Simulation summary

| formula | space group | case | theory | remark | result |
|---|---|---|---|---|---|
| stannite Cu$_{2}$HgSiTe$_{4}$ | I$\bar{4}$2m | holes | HSE06 + SOC | - | Seebeck coefficient at room temperature and a carrier concentration of 1e+18 cm⁻³ 430 μV K⁻¹; Seebeck coefficient at room temperature and a carrier concentration of 1e+19 cm⁻³ 238 μV K⁻¹; Seebeck coefficient at room temperature and a carrier concentration of 1e+20 cm⁻³ 84 μV K⁻¹; Seebeck coefficient at room temperature and a carrier concentration of 1e+21 cm⁻³ 31 μV K⁻¹ |
| InGaTe$_{3}$ | Cc | CB electrons | r²SCAN + SOC | The undoped crystal's own electrons and holes change the coefficient by 10 μV/K or more up to 10¹⁸ per cm³ at 900 K, and the second set's often at heavier doping and lower temperature too. Those values hang on the gap, and on giving electrons and holes the same relaxation time. r2SCAN usually makes a gap too narrow. HSE06 gives these bands a gap of 1.18 eV | Seebeck coefficient at room temperature and a carrier concentration of 1e+18 cm⁻³ -477 μV K⁻¹; Seebeck coefficient at room temperature and a carrier concentration of 1e+19 cm⁻³ -285 μV K⁻¹; Seebeck coefficient at room temperature and a carrier concentration of 1e+20 cm⁻³ -125 μV K⁻¹; Seebeck coefficient at room temperature and a carrier concentration of 1e+21 cm⁻³ -44 μV K⁻¹ |
| rock-salt MgSe | - | holes | r²SCAN + SOC | - | Seebeck coefficient at room temperature and a carrier concentration of 1e+18 cm⁻³ 559 μV K⁻¹; Seebeck coefficient at room temperature and a carrier concentration of 1e+19 cm⁻³ 362 μV K⁻¹; Seebeck coefficient at room temperature and a carrier concentration of 1e+20 cm⁻³ 181 μV K⁻¹; Seebeck coefficient at room temperature and a carrier concentration of 1e+21 cm⁻³ 66 μV K⁻¹ |
| cubic ZnSe | - | CB electrons | HSE06 + SOC | - | Seebeck coefficient at room temperature and a carrier concentration of 1e+18 cm⁻³ -240 μV K⁻¹; Seebeck coefficient at room temperature and a carrier concentration of 1e+19 cm⁻³ -85 μV K⁻¹; Seebeck coefficient at room temperature and a carrier concentration of 1e+20 cm⁻³ -22 μV K⁻¹ |
| LaCO | C2/m | CB electrons | r²SCAN + SOC | - | Seebeck coefficient at room temperature and a carrier concentration of 1e+18 cm⁻³ -658 μV K⁻¹; Seebeck coefficient at room temperature and a carrier concentration of 1e+19 cm⁻³ -459 μV K⁻¹; Seebeck coefficient at room temperature and a carrier concentration of 1e+20 cm⁻³ -263 μV K⁻¹; Seebeck coefficient at room temperature and a carrier concentration of 1e+21 cm⁻³ -80 μV K⁻¹ |
| ScGaAl$_{2}$O$_{6}$ | C2/c | CB electrons | r²SCAN + SOC | - | Seebeck coefficient at room temperature and a carrier concentration of 1e+18 cm⁻³ -397 μV K⁻¹; Seebeck coefficient at room temperature and a carrier concentration of 1e+19 cm⁻³ -208 μV K⁻¹; Seebeck coefficient at room temperature and a carrier concentration of 1e+20 cm⁻³ -81 μV K⁻¹; Seebeck coefficient at room temperature and a carrier concentration of 1e+21 cm⁻³ -86 μV K⁻¹ |
| Ta$_{2}$Ni$_{3}$S$_{8}$ | Pbam | CB electrons | r²SCAN + SOC | The undoped crystal's own electrons and holes change the coefficient by 10 μV/K or more up to 10¹⁸ per cm³ at 600 K and up to 10¹⁹ at 900 K, and the second set's often at heavier doping and lower temperature too. Those values hang on the gap, and on giving electrons and holes the same relaxation time. r2SCAN usually makes a gap too narrow | Seebeck coefficient at room temperature and a carrier concentration of 1e+18 cm⁻³ -592 μV K⁻¹; Seebeck coefficient at room temperature and a carrier concentration of 1e+19 cm⁻³ -395 μV K⁻¹; Seebeck coefficient at room temperature and a carrier concentration of 1e+20 cm⁻³ -208 μV K⁻¹; Seebeck coefficient at room temperature and a carrier concentration of 1e+21 cm⁻³ -60 μV K⁻¹ |
| C$_{6}$H$_{4}$N$_{10}$S$_{2}$Zn | C2/c | holes | r²SCAN + SOC | The undoped crystal's own electrons and holes change the coefficient by 10 μV/K or more up to 10¹⁸ per cm³ at 900 K, and the second set's often at heavier doping and lower temperature too. Those values hang on the gap, and on giving electrons and holes the same relaxation time. r2SCAN usually makes a gap too narrow. HSE06 gives these bands a gap of 2.39 eV; The holes are so heavy that they may hop rather than move in bands, which the calculation assumes | Seebeck coefficient at room temperature and a carrier concentration of 1e+18 cm⁻³ 726 μV K⁻¹; Seebeck coefficient at room temperature and a carrier concentration of 1e+19 cm⁻³ 528 μV K⁻¹; Seebeck coefficient at room temperature and a carrier concentration of 1e+20 cm⁻³ 330 μV K⁻¹; Seebeck coefficient at room temperature and a carrier concentration of 1e+21 cm⁻³ 138 μV K⁻¹ |
| cubic Ag$_{2}$O | - | holes | r²SCAN + SOC | The undoped crystal's own electrons and holes change the coefficient by 10 μV/K or more up to 10¹⁹ per cm³ at 300 K, up to 10²⁰ at 600 K and up to 10²⁰ at 900 K, and the second set's often at heavier doping and lower temperature too. Those values, of which some even have their sign reversed, hang on the gap, and on giving electrons and holes the same relaxation time. r2SCAN usually makes a gap too narrow. HSE06 gives these bands a gap of 0.99 eV | Seebeck coefficient at room temperature and a carrier concentration of 1e+18 cm⁻³ 29 μV K⁻¹; Seebeck coefficient at room temperature and a carrier concentration of 1e+19 cm⁻³ 228 μV K⁻¹; Seebeck coefficient at room temperature and a carrier concentration of 1e+20 cm⁻³ 114 μV K⁻¹; Seebeck coefficient at room temperature and a carrier concentration of 1e+21 cm⁻³ 72 μV K⁻¹ |
| Mg$_{4}$GeSi | P4/mmm | CB electrons | HSE06 + SOC | - | Seebeck coefficient at room temperature and a carrier concentration of 1e+18 cm⁻³ -327 μV K⁻¹; Seebeck coefficient at room temperature and a carrier concentration of 1e+19 cm⁻³ -158 μV K⁻¹; Seebeck coefficient at room temperature and a carrier concentration of 1e+20 cm⁻³ -72 μV K⁻¹ |
| AuGe2S2 | C2/m | electrons | HSE06 + SOC | - | Seebeck coefficient at room temperature and a carrier concentration of 1e+18 cm⁻³ 16 μV K⁻¹; Seebeck coefficient at room temperature and a carrier concentration of 1e+19 cm⁻³ 16 μV K⁻¹; Seebeck coefficient at room temperature and a carrier concentration of 1e+20 cm⁻³ 16 μV K⁻¹; Seebeck coefficient at room temperature and a carrier concentration of 1e+21 cm⁻³ 8 μV K⁻¹ |